DFT results

Q: What does r2SCAN with HSE06 band edges give for S on N's site in MgHfN2 (I41/amd) (in the growth that favours it most)?
A: The charge-state +1 formation energy (EF at the VB maximum) is 0.44 eV and the charge-state 0 formation energy (EF at the VB maximum) is 2.22 eV.

Task: estimate the r2SCAN+rVV10 with HSE06 band edges result for a vacant Te site in Cd1 Hg1 Se1 Te1 (No. 160) (Δμ at the growth limit of lowest defect ΔHf) (remark: further charges may be stable).
Answer: charge-state +2 formation energy (EF at the VB maximum) 0.87 eV and charge-state 0 formation energy (EF at the VB maximum) 1.03 eV

Q: What does r2SCAN with HSE06 band edges give for a vacant Ga site in Ga3 In1 N4 (No. 215) (chemical potentials set by the host's decomposition products) (remark: further charges may be stable)?
A: The charge-state -3 formation energy (EF at the VB maximum) is 11.60 eV.

Task: estimate the r2SCAN with HSE06 band edges result for a H interstitial in Ag2 Ba1 Mg1 O8 V2 (No. 147) (chemical potentials set by the host's decomposition products).
Answer: charge-state +1 formation energy (EF at the VB maximum) -1.03 eV, charge-state 0 formation energy (EF at the VB maximum) 1.92 eV and charge-state -1 formation energy (EF at the VB maximum) 5.76 eV

Q: What does r2SCAN with HSE06 band edges give for a Ge-on-S antisite in Ag2 Be1 Ge1 S4 (No. 82) (Δμ at the growth limit of lowest defect ΔHf)?
A: The charge-state +4 formation energy (EF at the VB maximum) is 1.49 eV, the charge-state +3 formation energy (EF at the VB maximum) is 1.65 eV, the charge-state +2 formation energy (EF at the VB maximum) is 1.03 eV, the charge-state +1 formation energy (EF at the VB maximum) is 1.42 eV, the charge-state 0 formation energy (EF at the VB maximum) is 2.39 eV and the charge-state -1 formation energy (EF at the VB maximum) is 4.07 eV.

Task: estimate the r2SCAN with HSE06 band edges result for a Li-on-Zn substitution in Ca5 O6 Zn1 (No. 12) (Δμ at the growth limit of lowest defect ΔHf) (remark: further charges may be stable).
Answer: charge-state +1 formation energy (EF at the VB maximum) 1.53 eV, charge-state 0 formation energy (EF at the VB maximum) 1.11 eV and charge-state -1 formation energy (EF at the VB maximum) 1.95 eV

Q: What does r2SCAN with HSE06 band edges give for a Si-on-Zn antisite in orthorhombic zinc silicon nitride (Δμ at the growth limit of lowest defect ΔHf)?
A: The charge-state +2 formation energy (EF at the VB maximum) is -3.44 eV and the charge-state 0 formation energy (EF at the VB maximum) is 4.88 eV.

Q: What does r2SCAN with HSE06 band edges give for a Ni-on-Al substitution in Al1 Ba1 F1 O4 Sr2 (No. 140) (Δμ at the growth limit of lowest defect ΔHf)?
A: The charge-state 0 formation energy (EF at the VB maximum) is 0.07 eV, the charge-state -1 formation energy (EF at the VB maximum) is 2.77 eV, the charge-state -2 formation energy (EF at the VB maximum) is 7.29 eV and the charge-state -3 formation energy (EF at the VB maximum) is 12.84 eV.